First-principles data

formula, symmetry, case, method, computed band gap E_g [eV], lab value
TlSrFCl2, P21/m, -, HSE06 hybrid DFT, 5.17, -
HfAgAu, P4/mmm, -, r2SCAN meta-GGA, 0.00, -
LaRu3B2, P6/mmm, -, r2SCAN meta-GGA, 0.00, -
Ba3Al2Ge3, Cmcm, -, r2SCAN meta-GGA, 0.00, -
CuGaTe0.208Se1.792, I-42d, random alloy, HSE06 hybrid DFT, 1.34, -
ZrSnSe4, Imm2, -, HSE06 hybrid DFT, 0.89, -
ScAlN2, P4/mmm, "+1.6% biaxial strain in the (001) plane, other dimensions held", DFT-LDA, 0.66, -
zinc metasilicate, Amm2, -, mBJ, 5.16, -
PtNi3B2, Fmm2, -, TPSS, 0.00, -
ordered Cd0.5Mg0.5S, P4/mmm, -, r2SCAN meta-GGA, 0.73, -
Hf2ZrNi4Si4, Immm, -, optB88-vdW, 0.00, -
high cristobalite (silica), -, "uniaxially strained by +4.5% along [111], zero transverse strain", PBE0@PBE, 7.66, unstrained SiO2 (phase not stated): band gap 9.0 eV (indirect)
TiNb3O6, R-3, -, r2SCAN+U, 0.76, -
RhAu2Zn6, C2/m, -, r2SCAN meta-GGA, 0.00, -
FePt4, C2, -, r2SCAN meta-GGA, 0.00, -
BaSrAlNbO6, F-43m, -, DSH, 5.49, -
MgFeW2N4, P2_1/m, -, r2SCAN meta-GGA, 0.00, -
Rb2KEuCl6, R-3m, -, r2SCAN+rVV10, 0.47, -
Cs2LiGdBr6, Fm-3m, -, HSE06 hybrid DFT, 5.08, -
potassium metasilicate, P2_1/c, -, r2SCAN meta-GGA, 4.53, -
CaY2CSb, P4/mmm, -, r2SCAN meta-GGA, 0.00, -
UTeS, Pnma, -, r2SCAN meta-GGA, 0.00, -
TlSbSeS, P-1, -, r2SCAN+rVV10, 0.95, -
dehydroxylated pyrophyllite (Al2Si4O11), -, -, r2SCANh, 5.87, -